Simulation summary

Within DFT (r2SCAN), stannite copper zinc silicon sulfide is found to have a compression modulus of 88 GPa.
AuPdF4 [C2/c, #15] was studied in DFT (r2SCAN), where its compression modulus equals 35 GPa.